DFT results

- NaCaAs in F-43m, No. 216: PBEsol conventional cell volume 324.7 Å³, number of formula units Z 4
- Ta3W6NbNi2 in Immm: HSE06 unit cell volume 376.1 Å³, number of atoms in the cell 24
- double perovskite strontium nickel molybdate in I4/m, No. 87: PBE (remark: not the ground state) cell volume 247.9 Å³, number of formula units Z 2
- zinc-blende SnC in F-43m: LDA volume of the unit cell (8 atoms) 126.6 Å³
- wurtzite gallium(III) antimonide: PBEsol unit cell volume 114.2 Å³, number of atoms in the cell 4, volume per atom 28.54 Å³
- Cd3S2Se in Cm, No. 8: MACE-MPA-0 (machine-learned potential) unit-cell volume (Z = 4) 661.6 Å³
- LiCoP3O9 in P1: r²SCAN+U volume of the unit cell 621.0 Å³, number of atoms in the cell 56
- PbZrBr6 in P312, No. 149: vdW-DF-C09 unit cell volume (8 atoms) 263.6 Å³
- SrAg2SnO4 in Pc: r2SCAN unit-cell volume (80 atoms) 1202 Å³
- NiAl7 in P-6m2: PBEsol conventional cell volume 122.0 Å³, number of atoms in the cell 8, volume per atom 15.24 Å³
- Pa3NbS4 in Pm-3m, No. 221: r2SCAN conventional cell volume 158.1 Å³, number of formula units Z 1, volume per atom 19.76 Å³
- Fe2CoNi9 in P4/mmm: r2SCAN unit cell volume 129.4 Å³, number of formula units Z 1
- Na2TiCrTe4 in P2/m: TM conventional cell volume (8 atoms) 205.2 Å³, volume per atom 25.65 Å³
- A15 Ti3Ir: r2SCAN unit cell volume 125.3 Å³, number of formula units Z 2
- La2MgTiO6 in P21/c: r2SCAN cell volume V 244.2 Å³, number of formula units Z 2
- Ta2NbRh in P4/mmm, No. 123: r²SCAN+SOC unit cell volume (Z = 1) 66.93 Å³
- Ag3AsO3 in R3c, No. 161: LDA unit cell volume (hexagonal axes) 559.5 Å³, number of atoms in the cell 42
- Ba2PdH4 in I4/mmm, No. 139: r2SCAN unit cell volume (14 atoms) 248.8 Å³
- TaNi2Ir in Amm2: r2SCAN cell volume (16 atoms) 209.8 Å³
- MgHf3N4 in Pm-3m, No. 221: TM unit-cell volume (8 atoms) 89.32 Å³, volume per atom 11.17 Å³
- TlPO4 in I-4: SG4 unit cell volume (12 atoms) 214.1 Å³
- HfZrN in Cmmm: MACE-MPA-0 (machine-learned potential) volume of the conventional unit cell (12 atoms) 190.7 Å³
- CoWO2F4 in Cm, No. 8: PBE conventional cell volume (16 atoms) 245.3 Å³, volume per atom 15.33 Å³
- Na3In3HfS8 in R-3m, No. 166: r2SCAN unit cell volume (hexagonal axes) 1000 Å³, number of formula units Z 3, volume per atom 22.23 Å³
- Zn4As5P3 in P1, No. 1: PBEsol unit cell volume 260.9 Å³, number of atoms in the cell 12
- LaBiGa2O6 in P-3m1, No. 164: MACE-MPA-0 (machine-learned potential) cell volume (10 atoms) 142.0 Å³
- BaCaSb in P4/nmm, No. 129: r2SCAN unit-cell volume (Z = 2) 223.5 Å³
- PdAu2Al2Sb in P-4m2, No. 115: LDA unit-cell volume 116.7 Å³, number of atoms in the cell 6
- BaSrBe4P4 in Cmmm, No. 65: r2SCAN unit cell volume 349.8 Å³, number of atoms in the cell 20
- Hf3TaP in Pm-3m, No. 221: r2SCAN cell volume 108.0 Å³, number of atoms in the cell 5
- LaSO in Cmce: r2SCAN unit-cell volume 467.8 Å³, number of formula units Z 8
- YNi2Zn3 in P6/mmm, No. 191: PBEsol unit-cell volume 88.64 Å³, number of atoms in the cell 6